Computed values

InPdCa2 (P4/mmm, #123) was studied in rev-vdW-DF2, where its min. optical phonon freq. at Γ (imag. as negative) equals 68.93 cm^-1.
Within r2SCAN, a TaSnScO6(100) slab (P42nm, #102) (terminated by 3 O, with ScSnTa beneath) is found to have an average surface stress (fxx + fyy)/2 (positive in tension) of 0.6 N/m.
the ThP (100)/rhombohedral CuAlO2 (01-12) interface was studied in r2SCAN+rVV10 (remark: this method failed a lab check: work of separation), where its work of separation W_sep equals 0.98 J/m^2.
BaMgIn (Pnma) was studied in r2SCAN, where its stiffness coefficient c11 equals 57.9 GPa, its stiffness coefficient c12 equals 14.9 GPa, its stiffness coefficient c13 equals 20.9 GPa, its stiffness coefficient c22 equals 54.9 GPa, its stiffness coefficient c23 equals 19.5 GPa and its stiffness coefficient c33 equals 29.6 GPa.
Within r2SCAN, AlTa5B2 (I4/mcm, #140) is found to have a C_abs/V of a small sphere in water (400–700 nm) of 13 μm²/μm³ and a C_abs/V of a small sphere in water (700–1350 nm) of 5.3 μm²/μm³.
BiBa7S5 (Cmcm, #63) was studied in HSE06, where its theoretical energy gap equals 0.00 eV.
The 119Sn Mössbauer effect in SnPt4Pd4 (I4/mmm, #139) was studied in r2SCAN, where its δIS (Sn, rel. to CaSnO3 or SnO2) equals 1.25 mm/s, its Sn quadrupole splitting equals -0.17 mm/s, its principal EFG component Vzz at the Sn site equals 2.06 ×10²¹ V/m² and its EFG asymmetry parameter η at the Sn site equals 0.00.
FeBa2S3 (Pnma, #62) was studied in r2SCAN+rVV10, where its E_hull equals 21 meV atom⁻¹, its cohesive energy equals 4.93 eV/atom and its calculated density equals 4.50 g/cm³.
AlSeO4F (C2/c, #15) was studied in r2SCAN, where its elastic shear modulus equals 46.9 GPa, its elastic modulus equals 118 GPa, its Poisson's ratio equals 0.25, its calculated density equals 3.74 g/cm³, its bulk modulus under hydrostatic loading equals 76.9 GPa and its elastic anisotropy index Aᵁ equals 0.97.
Within HSE06, Fe2Sr3TeO9 (P-3m1, #164) is found to have an electronic dielectric constant of 4.38, a RI of 2.09, a linear birefringence of 0.049, a R (below Eg) of 0.125 and an electronic polarisability of 23.5 Å³ per formula unit.
Within r2SCAN, Hg2Mg4Se2TeS3 (C2, #5) is found to have a polycrystalline shear wave velocity of 1.881 km s⁻¹ and a Debye temperature (elastic) of 211.3 K.
cesium sodium bismuth chloride (Fm-3m, #225) was studied in rVV10, where its theoretical lowest direct bandgap equals 3.80 eV.